With PBEsol+DMFT, we obtain for a (110) slab of monoclinic Ir2CoGe4 (space group C2/m) (9.8 Å film) (remark: doubtful: the k-mesh, or the interpolation on it, may be too coarse) a γ of 9.037 mJ/(mol K²).
With PBEsol+DMFT, we obtain for cubic HfNb3C4 (space group Pm-3m) a γ of 6.800 mJ/(mol K²).
Calculations on a (001) slab of TaRh (about 11 Å thick ({0001} on the underlying hexagonal axes), with Ir for the outermost Rh) with PBEsol+DMFT (remark: doubtful: the cells may differ in a second way, such as a distortion that only some of them made, so their differences needn't come from the stated change) yield a γ of 2.948 mJ/(mol K²).
Calculations on tetragonal Co2TaAl (space group P4/mmm) with r²SCAN yield a formation energy relative to the convex hull of 133 meV atom⁻¹, a cohesive energy of the solid of 5.62 eV per atom, a Fermi-level density of states of 0.36 per eV per atom, a bare electronic specific heat coefficient γ of 3.40 mJ/(mol K²), a density ρ of 10.25 g/cm3 and an energy of formation including the spin-orbit interaction of -0.370 eV per atom.
With r2SCAN+U, we obtain for cubic Cu6FeO8 (space group Fm-3m) a formation energy relative to the convex hull of 47 meV atom⁻¹, a Fermi-level density of states of 0.06 per eV per atom, a bare electronic specific heat coefficient γ of 2.1 mJ/(mol K²) and a density ρ of 5.09 g/cm3.
With r²SCAN, we obtain for tetragonal SrMgAu2In (space group I-4m2) a formation energy relative to the convex hull of 25 meV atom⁻¹, a cohesive energy of the solid of 3.22 eV per atom, a Fermi-level density of states of 0.52 per eV per atom, a bare electronic specific heat coefficient γ of 6.05 mJ/(mol K²), a density ρ of 8.54 g/cm3 and an energy of formation including the spin-orbit interaction of -0.682 eV per atom.
Calculations on ScTiAs (space group I4/mmm) with r²SCAN yield a formation energy relative to the convex hull of 11 meV atom⁻¹, a cohesive energy of the solid of 4.97 eV per atom, a Fermi-level density of states of 0.55 per eV per atom, a bare electronic specific heat coefficient γ of 3.90 mJ/(mol K²) and a density ρ of 5.19 g/cm3.
With PBEsol+DMFT, we obtain for tetragonal TiAu2 (space group I4/mmm) (-1.5% biaxial strain in the (110) plane) a γ of 5.841 mJ/(mol K²).
With PBEsol+DMFT, we obtain for CoAg2AuIn2 (space group P-4m2) (on the lattice of CoPd2AuIn2) a γ of 9.342 mJ/(mol K²).
Calculations on SrMg3Si2 (space group C2/m) with r²SCAN yield a CV at 50 K of 31.2 J/(mol K), a CV at 100 K of 81.6 J/(mol K), a CV at 200 K of 124.8 J/(mol K), a CV at 298 K of 137.4 J/(mol K), a CV at 600 K of 146.4 J/(mol K) and a CV at 1000 K of 148.8 J/(mol K).
With PBEsol, we obtain for hexagonal SrAuAs (space group P63/mmc) an αV/3 (300 K) of 14.84 ppm/K, a CTE perpendicular to c at 300 K of 12.06 ppm/K, a linear expansion coefficient α∥c at 300 K of 20.39 ppm/K, a mode-averaged Grüneisen parameter at T = 300 K of 1.561, a Cp(300 K) of 74.34 J/(mol K) and an entropy at 298.15 K of 132.90 J/(mol K).
Calculations on orthorhombic Ta4PtC2 (space group Cmcm) with r²SCAN yield a formation energy relative to the convex hull of 51 meV atom⁻¹, a cohesive energy of the solid of 8.21 eV per atom, a Fermi-level density of states of 0.36 per eV per atom, a bare electronic specific heat coefficient γ of 6.02 mJ/(mol K²), a density ρ of 15.95 g/cm3 and an energy of formation including the spin-orbit interaction of -0.679 eV per atom.
With r²SCAN, we obtain for PtCu5Zn4 (space group C2/m) a formation energy relative to the convex hull of 23 meV atom⁻¹, a cohesive energy of the solid of 3.29 eV per atom, a Fermi-level density of states of 0.30 per eV per atom, a bare electronic specific heat coefficient γ of 7.0 mJ/(mol K²), a density ρ of 10.15 g/cm3 and an energy of formation including the spin-orbit interaction of -0.185 eV per atom.
Calculations on orthorhombic HfFe6Ge6 (space group Immm) with r²SCAN yield a formation energy relative to the convex hull of 17 meV atom⁻¹, a cohesive energy of the solid of 4.59 eV per atom, a Fermi-level density of states of 0.39 per eV per atom, a bare electronic specific heat coefficient γ of 11.8 mJ/(mol K²), a density ρ of 8.77 g/cm3 and an energy of formation including the spin-orbit interaction of -0.156 eV per atom.
Calculations on tetragonal GdNiSb2 (space group P4/nmm) with r²SCAN yield a formation energy relative to the convex hull of 54 meV atom⁻¹, a cohesive energy of the solid of 4.19 eV per atom, a Fermi-level density of states of 0.55 per eV per atom, a bare electronic specific heat coefficient γ of 5.20 mJ/(mol K²), a density ρ of 8.45 g/cm3 and an energy of formation including the spin-orbit interaction of -0.748 eV per atom.
With r²SCAN, we obtain for monoclinic Hf4NiCuSb2 (space group Pm) a formation energy relative to the convex hull of 45 meV atom⁻¹, a cohesive energy of the solid of 5.37 eV per atom, a Fermi-level density of states of 0.63 per eV per atom, a bare electronic specific heat coefficient γ of 11.84 mJ/(mol K²), a density ρ of 11.56 g/cm3 and an energy of formation including the spin-orbit interaction of -0.481 eV per atom.